SnNbO4 (space group Cm) by DFT-r2SCAN -> linear pressure coefficient of Eg -8.1 meV/GPa, theoretical band gap volume deformation potential 1.26 eV, bulk modulus −V(∂P/∂V) 157 GPa
Sr2CrSbO6 (space group P2_1/c) by r2SCAN+U -> linear pressure coefficient of Eg 25.9 meV/GPa, theoretical band gap volume deformation potential -4.40 eV, theoretical dE_g^dir/d ln V -4.79 eV, logarithmic volume derivative of the magnetic moment 0.16, bulk modulus −V(∂P/∂V) 170 GPa